Simulation summary

Calculations on K3YNp2Te6 (space group C2/m) with DFT-HSE06 yield a calculated E_gap of 1.73 eV.

Calculations on VWP2 (space group P-3m1) with DFT-r2SCAN yield a principal EFG component V_zz at the P site of -1.50 ×10²¹ V/m² and an asymmetry parameter η of the P EFG tensor of 0.00.

With DFT-r2SCAN, we obtain for Sr11Mg2Si10 (space group C2/m) an average Sr Bader charge of 1.28 e, an average Mg Bader charge of 1.44 e and an average Si Bader charge of -1.66 e.

Calculations on ZrBe5 (10-11) (space group P6/mmm) (outermost layer a half-occupied layer of Be, subsurface Be and ZrBe2) with DFT-r2SCAN yield a surface energy of 2.86 J/m^2.